DFT results

| Compound | Symmetry | Theory | Distance to the next valence band [eV] |
|---|---|---|---|
| LiPbBiCl6 (lithium lead bismuth chloride) | P-31c | r2SCAN+rVV10 | 0.40 |
| Li3B5O10H2 | P41212 | r2SCAN | 0.00 |
| MgH2P2O7 | C2/c | r2SCAN | 0.00 |
| RbTlHg2Se4 (rubidium thallium mercury selenide) | I222 | r2SCAN+rVV10 | 0.09 |
| Ba2HfS4 (barium hafnium sulfide) | P21/m | r2SCAN+rVV10 | 0.00 |
| (ClO2)BF4 | Cc | r2SCAN+rVV10 | 0.00 |
| KHC3O2 | P21/c | r2SCAN | 0.00 |
| K5BaH7 (potassium barium hydride) | Cmcm | r2SCAN | 0.00 |